Computed values

Task: estimate the r²SCAN result for Ca8Mg2Rh (C2/m).
Answer: plasma frequency 2.92 eV, RMS Fermi velocity 3.60 ×10⁵ m/s, figure of merit ρ_0λ 22.4 ×10⁻¹⁶ Ω m², minimum plasma energy ħω_p 2.67 eV, largest principal plasma frequency 3.22 eV and resistivity–mean free path product along the best axis 18.1 ×10⁻¹⁶ Ω m²

Q: What does r²SCAN give for orthorhombic CaMg2Rh (Cmcm, no. 63)?
A: The plasma frequency is 4.32 eV, the RMS Fermi velocity is 6.15 ×10⁵ m/s, the figure of merit ρ_0λ is 17.6 ×10⁻¹⁶ Ω m², the minimum plasma energy ħω_p is 3.91 eV, the largest principal plasma frequency is 4.91 eV and the resistivity–mean free path product along the best axis is 15.5 ×10⁻¹⁶ Ω m².

Q: What does r²SCAN give for tetragonal ZnGa2Al (P4/mmm, no. 123)?
A: The plasma frequency is 11.69 eV, the RMS Fermi velocity is 16.0 ×10⁵ m/s, the figure of merit ρ_0λ is 6.03 ×10⁻¹⁶ Ω m², the minimum plasma energy ħω_p is 10.91 eV, the largest principal plasma frequency is 12.07 eV and the resistivity–mean free path product along the best axis is 5.69 ×10⁻¹⁶ Ω m².

Task: estimate the r²SCAN result for tetragonal SrPt2P2 (P4/nmm, no. 129).
Answer: plasma frequency 4.21 eV, RMS Fermi velocity 4.18 ×10⁵ m/s, figure of merit ρ_0λ 14.0 ×10⁻¹⁶ Ω m², minimum plasma energy ħω_p 3.04 eV, largest principal plasma frequency 4.69 eV and resistivity–mean free path product along the best axis 11.4 ×10⁻¹⁶ Ω m²

Q: What does r²SCAN give for RhPt4Cu5 (P-1)?
A: The plasma frequency is 3.33 eV, the RMS Fermi velocity is 3.12 ×10⁵ m/s, the figure of merit ρ_0λ is 16.0 ×10⁻¹⁶ Ω m², the minimum plasma energy ħω_p is 2.56 eV, the largest principal plasma frequency is 3.91 eV and the resistivity–mean free path product along the best axis is 12.4 ×10⁻¹⁶ Ω m².

Task: estimate the r²SCAN result for orthorhombic NbPdP2 (Pnma, no. 62).
Answer: plasma frequency 3.14 eV, RMS Fermi velocity 5.06 ×10⁵ m/s, figure of merit ρ_0λ 26.2 ×10⁻¹⁶ Ω m², minimum plasma energy ħω_p 2.56 eV, largest principal plasma frequency 3.39 eV and resistivity–mean free path product along the best axis 21.8 ×10⁻¹⁶ Ω m²

Task: estimate the r²SCAN result for orthorhombic Sr4CuAu3 (Pmm2, no. 25).
Answer: plasma frequency 3.97 eV, RMS Fermi velocity 5.39 ×10⁵ m/s, figure of merit ρ_0λ 19.2 ×10⁻¹⁶ Ω m², minimum plasma energy ħω_p 3.11 eV, largest principal plasma frequency 4.73 eV and resistivity–mean free path product along the best axis 14.6 ×10⁻¹⁶ Ω m²